DFT results

formula	symmetry	case	theory	remark	result
BaBiF7	No. 14	-	r2SCAN	-	Bi quadrupolar coupling magnitude 81.6 MHz; maximum bismuth nuclear quadrupole resonance (NQR) frequency 13.0 MHz
Sr2VWO6	No. 225	-	r2SCAN+U	-	electron band mass 0.80 m_e
Tl3CeSb2Te6	No. 12	-	r2SCAN+rVV10	-	hull distance 13 meV/atom; E_coh 3.23 eV/atom; D_calc 7.05 g cm⁻³; formation energy per atom including spin-orbit coupling -0.527 eV/atom
Rb2LiAlAs2	No. 64	(010) slab	r2SCAN+rVV10	-	E_vac − E_CBM (semilocal DFT) -0.37 eV; surface semilocal IP 1.61 eV
4H-SiC channel with a Zn0.9Si0.1O1.1 dielectric	-	-	r2SCAN with hybrid band edges	a learned potential made the glass	valence band discontinuity ΔEv (positive if higher in 4H-SiC) 2.002 eV
Bi3AlS6	No. 36	-	r2SCAN+rVV10	-	elastic shear modulus 20.1 GPa; Young's modulus 54.3 GPa; lateral contraction ratio ν 0.35; D_calc 5.77 g cm⁻³; K 59.4 GPa; A^U 0.39
Ba3P2O2S6	No. 164	-	r2SCAN+rVV10	-	formation energy per atom -1.90 eV/atom
V3Ga2	-	(100) film, about 10 Å thick, with In for the outermost Ga	LDA	-	work function Φ 4.58 eV
K2IF7	No. 15	-	r2SCAN	-	electron effective mass at 10° from the c axis 3.3 m_e; conduction-band effective mass 10° off the bc-plane normal 9.0 m_e; electron mass parallel to the b-axis 17 m_e
BaLaGe2	Cmcm	-	r2SCAN	-	formation energy per atom -0.83 eV/atom
cubic BaSnO3(110)/cubic BeSe(110)	-	-	r2SCAN+rVV10	-	interfacial work of separation 1.52 J m-2; minimum interfacial distance 1.52 Å; potential step due to the interface dipole -1.21 eV
MgPt3O6	No. 65	-	HSE06	-	computed band gap 1.33 eV
BeZnPb2As4	No. 42	-	r2SCAN	-	cell volume per atom 25.1 Å3/atom
CaPtSi	No. 198	free holes	r2SCAN with spin–orbit coupling	The undoped crystal's own electrons and holes change the coefficient by 10 μV/K or more up to 10²¹ per cm³ at 300 K, up to 10²¹ at 600 K and up to 10²¹ at 900 K, and the second set's often at heavier doping and lower temperature too. Those values hang on the overlap, and on giving electrons and holes the same relaxation time. HSE06 gives these bands no gap	(S²σ/τ)_max at T = 300 K 1.1 ×10¹⁰ W/(m K² s); (S²σ/τ)_max at T = 600 K 4.3 ×10¹⁰ W/(m K² s); (S²σ/τ)_max at T = 900 K 9.5 ×10¹⁰ W/(m K² s)
Zr3Al3C	No. 227	-	r2SCAN	-	plasma frequency 2.12 eV; √⟨v_F²⟩ 1.94 ×10⁵ m/s; resistivity–mean free path product (ρλ) 23.4 ×10⁻¹⁶ Ω m²
MnCuAu2	Fm-3m	-	r2SCAN	-	mean Bader basin volume V_Bader of Mn 10.6 Å³; mean Bader basin volume V_Bader of Cu 11.6 Å³; mean Bader basin volume V_Bader of Au 19.9 Å³